DFT results

- intermetallic WPt14Cu (space group P4/mmm, #123): r²SCAN energy above hull 25 meV/atom, cohesive energy 5.84 eV/atom, states at Fermi level 1.09 per eV per atom, unenhanced Sommerfeld coefficient 41.3 mJ/(mol K²), density 20.5 g/cm³, formation energy with spin-orbit coupling -0.120 eV/atom
- intermetallic SrY3In2 (space group Pmc21, #26): r²SCAN energy above hull 56 meV/atom, cohesive energy 3.60 eV/atom, states at Fermi level 0.52 per eV per atom, unenhanced Sommerfeld coefficient 7.38 mJ/(mol K²), density 5.36 g/cm³
- Rh5Ga3 (space group Cmmm): r²SCAN energy above hull 29 meV/atom, cohesive energy 4.98 eV/atom, states at Fermi level 0.55 per eV per atom, unenhanced Sommerfeld coefficient 10.40 mJ/(mol K²), density 10.94 g/cm³
- NpSi (neptunium silicide) (space group Pnma, #62): r²SCAN energy above hull 0.0 meV/atom, cohesive energy 5.14 eV/atom, states at Fermi level 0.61 per eV per atom, unenhanced Sommerfeld coefficient 2.88 mJ/(mol K²), density 9.74 g/cm³, formation energy with spin-orbit coupling -0.573 eV/atom
- MgRu2Sb (magnesium ruthenium antimonide) (space group Fm-3m, #225): r²SCAN energy above hull 39 meV/atom, cohesive energy 4.45 eV/atom, states at Fermi level 0.35 per eV per atom, unenhanced Sommerfeld coefficient 3.24 mJ/(mol K²), density 9.47 g/cm³, formation energy with spin-orbit coupling -0.228 eV/atom
- MgPtAgZn (space group F-43m): r²SCAN energy above hull 44 meV/atom, cohesive energy 3.40 eV/atom, states at Fermi level 0.30 per eV per atom, unenhanced Sommerfeld coefficient 2.80 mJ/(mol K²), density 10.49 g/cm³, formation energy with spin-orbit coupling -0.447 eV/atom
- Sc2HfSe4 (scandium hafnium selenide) (space group C2/m, #12): r²SCAN energy above hull 52 meV/atom, cohesive energy 5.24 eV/atom, states at Fermi level 0.20 per eV per atom, unenhanced Sommerfeld coefficient 3.29 mJ/(mol K²), density 6.03 g/cm³, formation energy with spin-orbit coupling -1.733 eV/atom
- Ag2FeTeO6 (space group R-3): r2SCAN+U energy above hull 109 meV/atom, states at Fermi level 0.60 per eV per atom, unenhanced Sommerfeld coefficient 14.2 mJ/(mol K²), density 7.14 g/cm³, formation energy with spin-orbit coupling -0.877 eV/atom
- intermetallic Ti3MnIr4 (space group P4/mmm, #123): r²SCAN energy above hull 49 meV/atom, cohesive energy 6.54 eV/atom, states at Fermi level 0.69 per eV per atom, unenhanced Sommerfeld coefficient 12.96 mJ/(mol K²), density 13.61 g/cm³, formation energy with spin-orbit coupling -0.808 eV/atom
- Y2GaSi3 (yttrium gallium silicide) (space group Imm2, #44): r²SCAN energy above hull 42 meV/atom, cohesive energy 4.83 eV/atom, states at Fermi level 0.34 per eV per atom, unenhanced Sommerfeld coefficient 4.86 mJ/(mol K²), density 4.71 g/cm³
- intermetallic CaAg8Bi3 (space group P3m1, #156): r²SCAN energy above hull 98 meV/atom, cohesive energy 2.72 eV/atom, states at Fermi level 0.29 per eV per atom, unenhanced Sommerfeld coefficient 8.2 mJ/(mol K²), density 9.77 g/cm³, formation energy with spin-orbit coupling -0.046 eV/atom
- Ni6PtB3 (nickel platinum boride) (space group P21/m, #11): r²SCAN energy above hull 77 meV/atom, cohesive energy 5.41 eV/atom, states at Fermi level 0.49 per eV per atom, unenhanced Sommerfeld coefficient 11.6 mJ/(mol K²), density 9.80 g/cm³, formation energy with spin-orbit coupling -0.193 eV/atom